Task: estimate the r2SCAN result for CsCl-type FeSi (at 300 K).
Answer: 3rd-order/2nd-order force ratio in percent for thermal displacements with classical statistics 13, 4ph percentage of the scattering rate of heat-carrying modes 7 and off-diagonal contribution to lattice thermal conductivity in percent 0.00

Task: estimate the r2SCAN+rVV10 result for Ca3HoSb3 (Cc) (remark: 4f levels left out).
Answer: distance to the convex hull 0.0 meV per atom, mass density 5.29 g/cm3 and formation energy with SOC -1.282 eV per atom

Q: What does r2SCAN+rVV10 give for C$_{14}$H$_{10}$ClN$_{3}$S (P-1)?
A: The elastic stiffness C24 is -0.2 GPa, the elastic stiffness C25 is 1.8 GPa, the elastic stiffness C26 is -3.3 GPa, the elastic stiffness C34 is 2.0 GPa, the elastic stiffness C35 is -2.0 GPa and the elastic stiffness C36 is -0.1 GPa.

Q: What does r2SCAN give for intermetallic Sr$_{2}$Zn$_{3}$Ga$_{2}$ (C2/m)?
A: The strontium electric field gradient (V$_{zz}$) is 2.40 ×10²¹ V/m², the strontium electric field gradient (EFG) asymmetry parameter is 0.42, the magnitude of e²qQ/h at the Sr site is 17.7 MHz, the highest-frequency Sr NQR line is 2.91 MHz, the gallium electric field gradient (V$_{zz}$) is 4.39 ×10²¹ V/m² and the gallium electric field gradient (EFG) asymmetry parameter is 0.05.

Task: estimate the HSE06+D3 result for rock-salt CdS.
Answer: heat of formation -0.7 eV per atom
In the lab, CdS (hexagonal, P63mc) shows a formation enthalpy of -161.9 kJ/mol.

Q: What does r2SCAN+SOC give for SrCaZnAsP (Cmc21) (remark: The undoped crystal's own electrons and holes change the coefficient by 10 μV/K or more up to 10¹⁸ per cm³ at 900 K, and the second set's often at heavier doping and lower temperature too. Those values hang on the gap, and on giving electrons and holes the same relaxation time. r2SCAN usually makes a gap too narrow. HSE06 gives these bands a gap of 1.39 eV)?
A: The Seebeck coefficient along a at zero doping and T = 600 K is -475 μV K⁻¹, the Seebeck coefficient along a at zero doping and T = 900 K is -356 μV K⁻¹, the intrinsic b-axis thermopower at 600 K is 273 μV K⁻¹, the intrinsic b-axis thermopower at 900 K is 239 μV K⁻¹, the intrinsic Seebeck coefficient along the c axis at 600 K is 162 μV K⁻¹ and the intrinsic Seebeck coefficient along the c axis at 900 K is 98 μV K⁻¹.

Q: What does r2SCAN+rVV10 give for GaBN2 (C2/m)?
A: The mean atomic volume is 11 A^3/atom.

Q: What does PBEsol give for Ta2HfMoP4 (Pmm2)?
A: The Debye temperature from elastic constants is 458.6 K.

Q: What does r2SCAN give for the (001) surface of tetragonal CaTiO3 (I4/mcm) (ending in CaO over TiO2, from the bulk band edges)?
A: The E$_{vac}$ − E$_{CBM}$ is 1.6 eV.

Task: estimate the r2SCAN+rVV10 result for Cmcm La3TaO7(001) on Fd-3m La2Hf2O7(110).
Answer: work of interfacial separation 1.71 J/m^2 and shortest interatomic distance across the interface 1.93 Å

Task: estimate the r2SCAN result for K2IrBr6 (C2/m).
Answer: magnon band width 167 meV

Q: What does HSE06 give for Zn₆SSeTe₄ (No. 156)?
A: The calculated minimum direct band gap is 1.482 eV.

Task: estimate the r2SCAN+U result for Ca2CrSbO6 (P21/c).
Answer: compression modulus 176 GPa

Q: What does r2SCAN+SOC give for n-type carriers in potassium tin oxide K$_{2}$Sn$_{2}$O$_{3}$ (I2$_{1}$3)?
A: The Seebeck coefficient α for a doping density of 1e+18/cm³ at 900 K is -694 μV K⁻¹, the Seebeck coefficient α for a doping density of 1e+19/cm³ at 900 K is -497 μV K⁻¹, the Seebeck coefficient α for a doping density of 1e+20/cm³ at 900 K is -306 μV K⁻¹ and the Seebeck coefficient α for a doping density of 1e+21/cm³ at 900 K is -147 μV K⁻¹.

Q: What does HSE06 give for the zirconium self-interstitial in ZrNBr (R-3m)?
A: The charge-state transition level (4+/3+) referenced to the VBM is 0.79 eV and the charge-state transition level (4+/3+) under the CBM is 1.58 eV.

Q: What does r2SCAN give for Pb$_{2}$Cs$_{2}$AsP (R3m) (2 + 2 superlattice)?
A: The calculated band gap E$_{g}$ is 0.7 eV.

Task: estimate the r2SCAN+rVV10 result for Cr$_{2}$S$_{2}$BrCl (Pmm2).
Answer: calculated band gap E$_{g}$ 0.9 eV

Task: estimate the r2SCAN+D3(BJ) result for C$_{10}$H$_{6}$In$_{2}$F$_{4}$N$_{4}$ (C2/m) (remark: doubtful).
Answer: directionally averaged hole effective mass (harmonic mean) 2.454 m_0

Task: estimate the r2SCAN result for filled skutterudite Ru$_{4}$CaAs$_{12}$.
Answer: absorption cross section per particle volume (C$_{abs}$/V) for a small sphere immersed in water, 400 to 700 nm 5.4 μm²/μm³ and absorption cross section per particle volume (C$_{abs}$/V) for a small sphere immersed in water, 700 to 1350 nm 3.9 μm²/μm³

Q: What does r2SCAN+SOC give for the calcium palladium telluride CaPdTe (P6$_{3}$/mmc) (remark: The undoped crystal's own electrons and holes change the coefficient by 10 μV/K or more up to 10¹⁸ per cm³ at 300 K, up to 10¹⁹ at 600 K and up to 10²⁰ at 900 K, and the second set's often at heavier doping and lower temperature too. Those values hang on the gap, and on giving electrons and holes the same relaxation time. r2SCAN usually makes a gap too narrow. HSE06 gives these bands a gap of 0.14 eV)?
A: The Seebeck coefficient along a at zero doping and T = 300 K is -37 μV K⁻¹, the Seebeck coefficient along a at zero doping and T = 600 K is 38 μV K⁻¹, the Seebeck coefficient along a at zero doping and T = 900 K is 70 μV K⁻¹, the intrinsic Seebeck coefficient along the c axis at 300 K is 16 μV K⁻¹, the intrinsic Seebeck coefficient along the c axis at 600 K is -91 μV K⁻¹ and the intrinsic Seebeck coefficient along the c axis at 900 K is -132 μV K⁻¹.

Task: estimate the r2SCAN+rVV10 result for the (010) surface of Bi2AlSe2BrCl4 (P-1) (ending in Cl over half a plane of Br and Bi).
Answer: perpendicular relaxation of the outermost chlorine atoms away from the slab's central plane 0.11 Å

Q: What does HSE06 give for a substitutional yttrium impurity at the hafnium site in baddeleyite-type HfO$_{2}$?
A: The charge-state transition level (0/−) referenced to the VBM is 0.47 eV and the charge-state transition level (0/−) under the CBM is 5.22 eV.

Task: estimate the r2SCAN with HSE06 band edges result for AlAs (001) covered by Pt$_{2}$Si (remark: this method failed a lab check: a barrier's change between two contacts on one III–V crystal; this method failed a lab check: a barrier's change between two nitrides or other such compounds on Si or Ge).
Answer: electron Schottky barrier 1.23 eV and hole Schottky barrier 0.76 eV

Task: estimate the r2SCAN shifted to the HSE06 gap result for the cesium nickel cadmium hydride Cs$_{2}$NiCdH$_{6}$ (Fm-3m).
Answer: absorption coefficient at 589 nm from direct transitions 0.00 per μm and theoretical maximum power conversion efficiency of a 0.5 μm thick solar cell from direct absorption 15.3 %